| Compound | Method | Remark | Result |
|---|---|---|---|
| cubic SrTiO3(100)/rock-salt KH(100) | r²SCAN+rVV10 | - | work of separation 1.78 J/m²; shortest distance across 1.97 Å; interface dipole 1.99 eV |
| rhombohedral BaTiF6(10-10)/orthorhombic Sr2Sn(100) | r²SCAN+rVV10 | - | work of separation 0.91 J/m²; shortest distance across 2.40 Å; interface dipole 2.02 eV |
| monoclinic NbSe3(001)/orthorhombic Sr2Sn(100) | r²SCAN+rVV10 | this method failed a lab check: work of separation | work of separation 1.55 J/m² |
| AuCu3-type TmIn3(100)/tetragonal TiAl(110) | r²SCAN+rVV10 | - | work of separation 2.19 J/m²; shortest distance across 2.78 Å; contact potential -0.621 eV |
| C40 TaGe2(0001)/α2-Ti3Al(0001) | r²SCAN+rVV10 | - | work of separation 4.59 J/m²; shortest distance across 2.64 Å; contact potential 0.14 eV |
| P63/mmc V2AlC(10-10) on Pm-3m MgAg(110) | r²SCAN+rVV10 | - | work of separation 1.70 J/m²; shortest distance across 2.31 Å; contact potential 0.21 eV |
| Fm-3m KBr(110) on F-43m GaP(110) | r²SCAN+rVV10 | - | work of separation 0.32 J/m²; shortest distance across 2.55 Å; interface dipole -2.14 eV |
| palmierite-type Ba3P2O8(0001)/hexagonal InGaO3(0001) | r²SCAN+rVV10 | - | work of separation 0.25 J/m²; shortest distance across 2.92 Å; interface dipole 0.25 eV |
| cubic NiAl(111)/orthorhombic TaVO5(010) | r²SCAN+rVV10 | this method failed a lab check: work of separation | work of separation 1.62 J/m² |
| orthorhombic InI(010)/hexagonal BN(0001), lattice match 2 | r²SCAN+rVV10 | - | work of separation 0.288 J/m²; shortest distance across 3.38 Å; interface dipole 0.241 eV |
| cubic V3Sb(110)/CaFe2O4-type SrY2O4(001) | r²SCAN+rVV10 | this method failed a lab check: work of separation | work of separation 2.19 J/m² |
| cubic Mo3Si(111)/tetragonal Sn(101) | r²SCAN+rVV10 | - | work of separation 3.09 J/m²; shortest distance across 2.72 Å; contact potential 0.0643 eV |
| M'-GdTaO4(11-1)/cubic K2SnCl6(100) | r²SCAN+rVV10 | - | work of separation 0.334 J/m²; shortest distance across 2.66 Å; interface dipole 1.41 eV |
| cubic C(100)/orthorhombic Ag3PSe4(110) | r²SCAN+rVV10 | - | work of separation 0.850 J/m²; shortest distance across 1.94 Å; interface dipole -0.303 eV |
| cubic ZrO2(110)/C-type Lu2O3(110) | r²SCAN+rVV10 | - | work of separation 3.38 J/m²; shortest distance across 2.08 Å; interface dipole 0.663 eV |
| interface between V(110) and Al-ended LiAlO2(101) | r²SCAN+rVV10 | this method failed a lab check: a work of adhesion's change between two substrates | work of separation 2.33 J/m²; work of adhesion (at most twice the metal's surface energy) 2.33 J/m²; contact angle 102 degrees |